With the study of a defect (r²SCAN, against HSE06's band edges, with one trapped carrier's self-interaction removed), we obtain for Sb on Ta's site in Ca2AgTaO6 (P21/m) a defect formation energy (DFE) with EF at the center of the band gap, under defect-favoring growth conditions of -0.07 eV.
With r²SCAN, we obtain for LiInP2O7 (P21) (remark: signs depend on the cell's orientation) a piezo coefficient d14 of 3.5 pC/N, a piezo coefficient d16 of 2.1 pC/N, a piezo coefficient d21 of 1.0 pC/N, a piezo coefficient d22 of -1.0 pC/N, a piezo coefficient d23 of 0.8 pC/N and a piezo coefficient d25 of -0.1 pC/N.